First-principles data

Formula, Symmetry, Method, Remark, Result
Hf2MnVPt4, Cmmm, DFT-r2SCAN, -, density 15.90 g/cm³; mean distance to the nearest neighbour 2.820 Å; lattice constant a 5.785 Å; lattice constant b 7.801 Å; lattice constant c 5.753 Å; mean distance from the Hf site to its 12 nearest neighbours 2.843 Å
ordered Cs₀.₅Li₀.₅Br, P4/nmm, r2SCAN+rVV10, -, energy above hull 1 meV/atom; cohesive energy 3.24 eV/atom; density 3.85 g/cm³
Cu3BSe4, I-42m, DFT-r2SCAN, -, plasma frequency 3.07 eV; rms Fermi velocity 3.41 ×10⁵ m/s; resistivity times mean free path 19.9 ×10⁻¹⁶ Ω m²; lowest plasma frequency 2.94 eV; highest plasma frequency 3.32 eV; resistivity times mean free path along best axis 18.2 ×10⁻¹⁶ Ω m²
Fm3̄m NdTe (100)/R3̄ In₆WO₁₂ (112̄0), -, r2SCAN+rVV10, -, shortest distance across 2.22 Å; interface dipole 0.20 eV
Cu₃TaTe₃S, R3m, r2SCAN+rVV10, without LO-TO splitting, highest zone-center phonon 398 cm⁻¹
amorphous Si1O0.44N1.04 on InAlAs2, -, r2SCAN with hybrid band edges, a learned potential made the glass; this method failed its lab check, electron barrier 2.588 eV; hole barrier 1.84 eV
Ca₂Au₄Zn₃Ge, P4̄m2, DFT-r2SCAN, -, width of hyperbolic range 0.00 eV; mean interband ε2 from 800 to 2500 nm 52
Ca5P4, Cmce, DFT-r2SCAN, -, "electrons per atom (filled shells, P 3p) 4.7; band centre from the valence band top (filled shells, P 3p) -2.00 eV"
Ir₃Zn, P6₃/mmc, DFT-r2SCAN, -, magnetic moment 0.0 μB per atom
Ti2Pt9Au, P4/mmm, DFT-r2SCAN, -, wavelength (dip in reflectance) 580 nm; reflectance (dip in reflectance) 62 %
beta-SnSe, Cmcm, AFQMC on cohesion (against r2SCAN+rVV10), -, correction by AFQMC to the cohesive energy -0.05 eV per atom
Gd₂FeSbO₇, Imma, r2SCAN+U, -, mean Bader charge (Gd) 2.19 e; mean Bader charge (Fe) 1.96 e; mean Bader charge (Sb) 3.07 e; mean Bader charge (O) -1.34 e